Computed values

With r2SCAN+rVV10, we obtain for a-Si17.5Y13.1Al5.8O63.5 (remark: a learned potential made the glass) a high-frequency relative permittivity (ε∞) of 2.91 and a relative permittivity εr (static) of 9.43.
With r2SCAN+rVV10, we obtain for a-Si21.7Al12.2Li2.9O63.2 (remark: a learned potential made the glass; the cells have voids) a high-frequency relative permittivity (ε∞) of 2.36 and a relative permittivity εr (static) of 5.17.
Calculations on amorphous Ge30S49Te21 with r2SCAN+rVV10 (remark: a learned potential made the glass) yield a high-frequency relative permittivity (ε∞) of 6.38 and a relative permittivity εr (static) of 9.34.
Calculations on a-Hf–Zr–Si–Al–O–N (16.5 at.% Hf, 8.4 at.% Zr, 6.6 at.% Si, 5.1 at.% Al, 48.8 at.% O and 14.6 at.% N) with r2SCAN+rVV10 (remark: a learned potential made the glass) yield a high-frequency relative permittivity (ε∞) of 4.55 and a relative permittivity εr (static) of 18.6.
With r2SCAN+rVV10, we obtain for a-Zr21.4Y14.3O64.3 (remark: a learned potential made the glass) a high-frequency relative permittivity (ε∞) of 4.39 and a relative permittivity εr (static) of 21.8.
With r2SCAN+rVV10, we obtain for a-Si–B–O–N (34.8 at.% Si, 7.6 at.% B, 10.4 at.% O and 47.2 at.% N) (remark: a learned potential made the glass) a high-frequency relative permittivity (ε∞) of 3.76 and a relative permittivity εr (static) of 7.64.
With r2SCAN+rVV10, we obtain for a-Zr31.3Hf2O66.7 (remark: a learned potential made the glass) a high-frequency relative permittivity (ε∞) of 4.77 and a relative permittivity εr (static) of 24.3.
Calculations on a-In16.6Sn11.2Si6.1Ge2.2O63.9 with r2SCAN+rVV10 (remark: a learned potential made the glass) yield a high-frequency relative permittivity (ε∞) of 3.85 and a relative permittivity εr (static) of 12.5.
Calculations on amorphous Si68B17La15 oxynitride with 60% N with r2SCAN+rVV10 (remark: a learned potential made the glass) yield a high-frequency relative permittivity (ε∞) of 3.64 and a relative permittivity εr (static) of 9.67.
With r2SCAN+rVV10, we obtain for a-Al21La12Si5.8O61.2 (remark: a learned potential made the glass) a high-frequency relative permittivity (ε∞) of 3.14 and a relative permittivity εr (static) of 12.9.
With r2SCAN+rVV10, we obtain for a-PSe (atomic ratio P:Se = 8:92) (remark: a learned potential made the glass) a high-frequency relative permittivity (ε∞) of 7.19 and a relative permittivity εr (static) of 9.51.
Calculations on a-SiN:H (36.4 at.% Si, 37.7 at.% N and 26 at.% H, 2.3 g/cm3) with r2SCAN+rVV10 (remark: a learned potential made the glass) yield a high-frequency relative permittivity (ε∞) of 3.82 and a relative permittivity εr (static) of 6.47.
With r2SCAN+rVV10, we obtain for a-BCN (atomic ratio B:C:N = 47:7:46, 3.114 g/cm3) (remark: a learned potential made the glass; the glass is under strong stress) a high-frequency relative permittivity (ε∞) of 5.41 and a relative permittivity εr (static) of 9.97.
With r2SCAN+rVV10, we obtain for amorphous Si56B25Al10Li9 oxide (remark: a learned potential made the glass) a high-frequency relative permittivity (ε∞) of 2.16 and a relative permittivity εr (static) of 4.18.
Calculations on a-Zr25.7Ti7.7O66.7 with r2SCAN+rVV10 (remark: a learned potential made the glass) yield a high-frequency relative permittivity (ε∞) of 5.06 and a relative permittivity εr (static) of 25.8.
Calculations on amorphous Si88Ca12 oxynitride with 51% N with r2SCAN+rVV10 (remark: a learned potential made the glass) yield a high-frequency relative permittivity (ε∞) of 3.12 and a relative permittivity εr (static) of 7.09.